First-principles data

rev-vdW-DF2 predicts that triclinic HgPSe₂S [P1̄] has a unit cell volume of 247.0 Å³ and a number of atoms in the cell of 10.

revPBE predicts that Ruddlesden-Popper Sr3Mo2O7 [I4/mmm] has a cell volume (24 atoms) of 336.1 Å³ and a volume per atom of 14.00 Å³.

DFT (PBE) gives BiPb2NbO6 [P4/mmm] a volume of the unit cell of 156.9 Å³ and a number of formula units Z of 1.

hybrid DFT (HSE06) gives cubic BaSr₃O₄ [Pm3̄m] a unit cell volume of 145.8 Å³ and a number of formula units Z of 1.

optB88-vdW gives monoclinic RhNiAl₂ [Cm] a unit cell volume of 107.2 Å³ and a number of formula units Z of 2.

r²SCAN+rVV10 predicts that orthorhombic KHSiO₃ [Cmce] has a unit cell volume (96 atoms) of 1222 Å³ and a volume per atom of 12.73 Å³.

DFT (r2SCAN) predicts that orthorhombic La₂CoPtGe₄ [Amm2] has a conventional cell volume of 322.5 Å³ and a number of atoms in the cell of 16.

r²SCAN+D4 gives rock-salt MgSe [Fm-3m] a conventional cell volume of 162.0 Å³ and a number of atoms in the cell of 8.